First-principles data

monolayer BiOBr on In(001) by r2SCAN+rVV10 with HSE06 band edges (remark: this method failed a lab check: a barrier's change between two contacts, against spectra) => φBp 3.463 eV
Fe5CoAl6 [Cmmm] by PBEsol+DMFT => largest paramagnetic-state d-shell local moment at long times 1.111 μ_B, largest unscreened (instantaneous) d-shell local moment 1.938 μ_B, effective mass enhancement 2.105
Sc3Ta2NbC6 [C2/m] by r²SCAN => DOS at the Fermi level 0.13 per eV per atom
orthorhombic Mo₂AsP [Imm2] by r²SCAN => ε2^inter(3 eV) 13, ε2^inter(5 eV) 15
NaAg3ZrS4 [P-43m] by r²SCAN => ρ_calc 4.119 g/cm^3, average nearest-neighbor distance 2.532 Å, cell length a 6.111 Å, mean distance between the sulfur site and the 5 closest atoms 2.609 Å
SnSi2O6 [C2/c] by r²SCAN => mean on-site interatomic force constant (IFC) for Sn 454 N/m, mean on-site interatomic force constant (IFC) for Si 743 N/m, mean on-site interatomic force constant (IFC) for O 353 N/m
rhombohedral Ge₄SiTe₅ [R3m] by r2SCAN+rVV10 => calculated bandgap energy 0.37 eV
LiMgIrCl6 [P-31c] by r²SCAN => cohesive energy with SOC 3.40 eV/atom
film of Ti₅Si₃(101̄0) [P6₃/mcm] on TiAlN₂(001) [P4/mmm] [rock salt (100)] by r2SCAN+rVV10 => ideal work of separation 3.57 J m-2, smallest cross-interface atomic separation 2.17 Å, ΔΦ (Ti₅Si₃ relative to TiAlN₂) 2.00 eV
tetragonal K₂HgSnTe₄ [I4̄2m], temperature: 300 by r2SCAN+rVV10 => r2SCAN Boltzmann-transport lattice thermal conductivity κl along the best-conducting direction at 300 K 1.11 W/(m K), direction-averaged phonon thermal conductivity of the isotopically pure crystal at 300 K from the Boltzmann transport equation with r2SCAN 0.74 W/(m K), r2SCAN BTE 4ph share of heat-carrying phonon scattering at T = 300 K 12.6 %, phonon MFP at 50% of cumulative κL at 300 K from the Boltzmann transport equation with r2SCAN 13.8 nm, κ_lat along the a axis at 300 K from the phonon Boltzmann equation in r2SCAN 0.55 W/(m K), BTE-calculated b-direction phonon thermal conductivity κph at 300 K in r2SCAN 0.55 W/(m K)
orthorhombic Sc₂Ni₂Sn₃ [Cmcm] by r²SCAN => Sc-3d N(EF) per eV per Sc atom 0.68, Ni-3d N(EF) per eV per Ni atom 0.49, Sn-5s N(EF) per eV per Sn atom 0.023, Sn-5p N(EF) per eV per Sn atom 0.29
tetragonal ZnSnP₂ [P4̄m2], +1.6% biaxial strain parallel to (001) by v2-sregTM => calculated Eg (direct) 0.721 eV; vs measured: unstrained ZnSnP2 (I-42d): band gap = 1.66 eV
rhombohedral Rb₂Ni(CO₃)₂ [R3̄m] by r2SCAN+U => energy above the ground-state hull 50 meV atom⁻¹, ρ_calc 4.07 g/cm^3
AlInP₂(112) [P4̄m2] [zincblende (110)]/CaNb₂O₆(100) [Pbcn] interface by r2SCAN+rVV10 with HSE06 band edges => ΔEv (AlInP₂ relative to CaNb₂O₆) 2.08 eV, ΔEc (AlInP₂ relative to CaNb₂O₆) -1.01 eV
hexagonal La₅Pb₃P [P6₃/mcm] by r²SCAN => closest La–P contact distance 2.93 Å, closest La–Pb contact distance 3.38 Å
monoclinic K₃Ba₂UTe₆ [C2/m] by r2SCAN+rVV10 => hole effective mass mh* at 3° from [100] 1.2 m0, mh* (∥ b) 1.8 m0, m* of holes at 3° from the normal to (001) 5.0 m0
ZrOs2 [P63/mmc], (0001) surface, ending in Os over Zr by r²SCAN => work function Φ 3.47 eV
ScPt, film, in (110) orientation,, ~14 Å thick, outermost Pt replaced by Pd by GGA-PBEsol => calculated bandgap energy 0.00 eV
rhombohedral LaTc₃O₁₂ [R3c] by HSE06 => calculated minimum direct energy gap 4.89 eV, calculated fundamental gap including spin–orbit effects 4.88 eV
Zr4Co2In5 [P2/m] by r²SCAN => calculated bandgap energy 0.00 eV
MnGeO3 [Pbca] by LDA => m_spin(Mn) 3.88 μ_B; vs measured: ordered moment = 4.27 μB (orthorhombic, for Mn, 1.1 K, Mn II site)
triclinic Tl(BF₄)F [P1̄] by HSE06 => calculated bandgap energy 4.01 eV
tetragonal CuHg₂BS₄ [I4̄] by PBEsol, with HSE06's band energies => share of electron resistivity from LA and TA phonon scattering (nearest 5%) 5 %, τm (electrons) 57 fs, μn from full matrix elements, maximum over axes 630 cm²/(V s), absolute value of the Seebeck coefficient S at n = 10¹⁸ cm⁻³ (n-type, same model) 260 μV K⁻¹, HSE06 electron DOS effective mass 0.18 m0, electron mobility perpendicular to the c axis in a tetragonal, trigonal or hexagonal crystal 630 cm²/(V s)
Zr3W2AlC2 [P3m1] by RPA@r2SCAN => formation energy -0.25 eV/atom
tetragonal YMg₂Ni₂ [I4/mmm] by r²SCAN => V/N 18.2 A^3/atom
titanite (CaTiSiO₅) [C2/c] by optB86b-vdW => bulk modulus K 130 GPa; vs measured: bulk modulus = 131.4 GPa (titanite structure, A2/a, isothermal, high-pressure phase, fit to data above 3.6 GPa, K' fixed at 4, high-pressure X-ray diffraction)
hexagonal PrErH₂Cl₄ [P6̄m2], Mg replacing Pr by r2SCAN+rVV10 with HSE06 band edges (remark: further charges may be stable; 4f levels left out) => (1−/1+) transition level above the valence band 1.96 eV, (1−/1+) transition level below the conduction band 3.03 eV
La3Te4 [I-43d] by r2SCAN+rVV10 => La RMS displacement per axis at 0 K 0.040 Å, Te RMS displacement per axis at 0 K 0.039 Å
C14H8Ag2N8 [P-1] by r2SCAN+rVV10 (remark: without LO-TO splitting) => highest-frequency Γ mode without LO–TO splitting 3215 cm⁻¹
Cs2TiSeS2 [Cmcm] by r2SCAN with spin–orbit coupling => r2SCAN gap with SOC 1.52 eV
orthorhombic BaZnTe₂O₇ [Ama2], N replacing O, Wyckoff 4b, (x, y, z) = (0.25, 0.48, 0.97) by r2SCAN with HSE06 band edges => zero-phonon line for hole capture in charge state -1 1.87 eV, classical activation energy for non-radiative capture of a hole by the defect with charge -1 0.12 eV
orthorhombic Ba₂MgAs₂ [Cmc2₁] by r2SCAN and r2SCAN+rVV10 => largest component of the Pockels tensor 3.63 pm/V, max. electro-optic FOM (n³r) 86.1 pm/V, maximum n³r/ε with ε along the applied field 5.61 pm/V